La3YFe4O12 (Pm); r²SCAN+U; upper-bound estimate of the polarization reversal barrier Eb: 57.4 meV per atom; potential-well depth of the polar phase (upper limit): 57.4 meV per atom; intrinsic coercive field Ec (upper bound): 204 MV/cm; excess energy of the non-polar reference phase over the polar crystal: 57.4 meV per atom
Cu2GeS3 (Cmc21); DFT-r2SCAN; upper-bound estimate of the polarization reversal barrier Eb: 174 meV per atom; potential-well depth of the polar phase (upper limit): 174 meV per atom; excess energy of the non-polar reference phase over the polar crystal: 174 meV per atom